Compound & Symmetry & Functional & Result \\
\hline
silver tetrafluoroaurate (AgAuF$_4$) & Fddd, No. 70 & r2SCAN & gap slope with pressure -89.9 meV/GPa; calculated gap slope with log volume 2.97 eV; calculated least direct gap slope with log volume 3.40 eV; hydrostatic bulk modulus 33.1 GPa \\
silver bismuth tungstate (AgBiW$_2$O$_8$) & I$\bar{4}$, No. 82 & r2SCAN & gap slope with pressure -22.9 meV/GPa; calculated gap slope with log volume 2.06 eV; calculated least direct gap slope with log volume 1.40 eV; hydrostatic bulk modulus 90.0 GPa \\
C$_{12}$H$_{12}$EuNaO$_{12}$ & C222$_1$, No. 20 & r2SCAN+rVV10 & gap slope with pressure 28.3 meV/GPa; calculated gap slope with log volume -0.93 eV; calculated least direct gap slope with log volume -0.93 eV; log moment slope with log volume 0.11; hydrostatic bulk modulus 32.8 GPa \\
LiTaIrGa & F-43m & r2SCAN & gap slope with pressure -2.3 meV/GPa; calculated gap slope with log volume 0.45 eV; calculated least direct gap slope with log volume -0.99 eV; hydrostatic bulk modulus 193 GPa \\
strontium calcium selenide SrCa$_3$Se$_4$ & Cmmm, No. 65 & r2SCAN+rVV10 & gap slope with pressure -45.4 meV/GPa; calculated gap slope with log volume 2.35 eV; calculated least direct gap slope with log volume 2.35 eV; hydrostatic bulk modulus 51.8 GPa \\
double perovskite bismuth iron chromium oxide & - & r2SCAN+U & gap slope with pressure -13.3 meV/GPa; calculated gap slope with log volume 1.60 eV; calculated least direct gap slope with log volume 2.48 eV; log moment slope with log volume 0.16; hydrostatic bulk modulus 120 GPa \\